Computed values

compound, space group, method, remark, energy of mixing from Rb3TeF and Rb3SF in the Pm-3m structure [meV/atom]
Rb₆TeSF₂, Fm-3m, r²SCAN, doubtful: the cell and its end members may not have kept one structure, 8.350